Computed values

According to r2SCAN+rVV10, rhombohedral graphite (C) in R$\bar{3}$m (+2% axial strain in the [11$\bar{2}$0] direction) (remark: without LO-TO splitting) has an ω$_{max}$(Γ) of 1561 cm-1. In experiments on unstrained C (diamond, Fd-3m), the highest zone-centre phonon is 1332 cm⁻¹ (single crystal, T2g, Raman).